Simulation summary

Within r2SCAN+rVV10, SrIn2Bi2 in Cmcm, No. 63 is found to have a Sr 4d projected DOS at the Fermi level (states/eV per Sr atom) of 0.32, an In 5s projected DOS at the Fermi level (states/eV per In atom) of 0.16, an In 5p projected DOS at the Fermi level (states/eV per In atom) of 0.22, a Bi 6s projected DOS at the Fermi level (states/eV per Bi atom) of 0.024 and a Bi 6p projected DOS at the Fermi level (states/eV per Bi atom) of 0.50.
Within r²SCAN, SrRhCuSb2 in P4/nmm, No. 129 is found to have a Sr 4d projected DOS at the Fermi level (states/eV per Sr atom) of 0.37, a Rh 4d projected DOS at the Fermi level (states/eV per Rh atom) of 1.21, a Cu 3d projected DOS at the Fermi level (states/eV per Cu atom) of 0.081, a Sb 5s projected DOS at the Fermi level (states/eV per Sb atom) of 0.043 and a Sb 5p projected DOS at the Fermi level (states/eV per Sb atom) of 0.40.
Sn6As2TeSe3 in C2/m, No. 12 was studied in r2SCAN+rVV10, where its Se 4p projected DOS at the Fermi level (states/eV per Se atom) equals 0.37.
Within r²SCAN, Zr2Rh3Pd3 in Pmmm, No. 47 is found to have a Zr 4d projected DOS at the Fermi level (states/eV per Zr atom) of 0.38, a Rh 4d projected DOS at the Fermi level (states/eV per Rh atom) of 1.02 and a Pd 4d projected DOS at the Fermi level (states/eV per Pd atom) of 0.49.
Y3PdGa3Ge2 in P-62m, No. 189 was studied in r²SCAN, where its Y 4d projected DOS at the Fermi level (states/eV per Y atom) equals 0.55, its Pd 4d projected DOS at the Fermi level (states/eV per Pd atom) equals 0.29, its Ga 4s projected DOS at the Fermi level (states/eV per Ga atom) equals 0.078, its Ga 4p projected DOS at the Fermi level (states/eV per Ga atom) equals 0.22, its Ge 4s projected DOS at the Fermi level (states/eV per Ge atom) equals 0.038 and its Ge 4p projected DOS at the Fermi level (states/eV per Ge atom) equals 0.16.
Y2NiIrB2N2 in P-4m2, No. 115 was studied in r²SCAN, where its Y 4d projected DOS at the Fermi level (states/eV per Y atom) equals 0.38, its Ni 3d projected DOS at the Fermi level (states/eV per Ni atom) equals 0.41, its Ir 5d projected DOS at the Fermi level (states/eV per Ir atom) equals 0.47, its B 2p projected DOS at the Fermi level (states/eV per B atom) equals 0.15 and its N 2p projected DOS at the Fermi level (states/eV per N atom) equals 0.11.
La2MgGaSe5 in Cmc21 was studied in r2SCAN+rVV10, where its La 5d projected DOS at the Fermi level (states/eV per La atom) equals 0.48, its La 4f projected DOS at the Fermi level (states/eV per La atom) equals 0.16, its Ga 4s projected DOS at the Fermi level (states/eV per Ga atom) equals 0.19, its Ga 4p projected DOS at the Fermi level (states/eV per Ga atom) equals 0.086 and its Se 4p projected DOS at the Fermi level (states/eV per Se atom) equals 0.053.
LaCo2SiP in I4mm, No. 107 was studied in r²SCAN, where its La 5d projected DOS at the Fermi level (states/eV per La atom) equals 0.55, its La 4f projected DOS at the Fermi level (states/eV per La atom) equals 0.079, its Co 3d projected DOS at the Fermi level (states/eV per Co atom) equals 0.59, its Si 3p projected DOS at the Fermi level (states/eV per Si atom) equals 0.25 and its P 3p projected DOS at the Fermi level (states/eV per P atom) equals 0.16.
Within r²SCAN, Ba5InSi2 in I4/mcm, No. 140 is found to have a Ba 5d projected DOS at the Fermi level (states/eV per Ba atom) of 0.32, an In 5s projected DOS at the Fermi level (states/eV per In atom) of 0.009, an In 5p projected DOS at the Fermi level (states/eV per In atom) of 1.01 and a Si 3p projected DOS at the Fermi level (states/eV per Si atom) of 0.41.
Within r²SCAN, MgNi5Ga4 in P4/mmm, No. 123 is found to have a Ni 3d projected DOS at the Fermi level (states/eV per Ni atom) of 0.58, a Ga 4s projected DOS at the Fermi level (states/eV per Ga atom) of 0.054 and a Ga 4p projected DOS at the Fermi level (states/eV per Ga atom) of 0.26.
Within r²SCAN, Ca5MgCu2 in Immm, No. 71 is found to have a Ca 3d projected DOS at the Fermi level (states/eV per Ca atom) of 0.55 and a Cu 3d projected DOS at the Fermi level (states/eV per Cu atom) of 0.041.
CuAuSe3 in Pnma, No. 62 was studied in r²SCAN, where its Cu 3d projected DOS at the Fermi level (states/eV per Cu atom) equals 0.28, its Au 5d projected DOS at the Fermi level (states/eV per Au atom) equals 0.14 and its Se 4p projected DOS at the Fermi level (states/eV per Se atom) equals 0.38.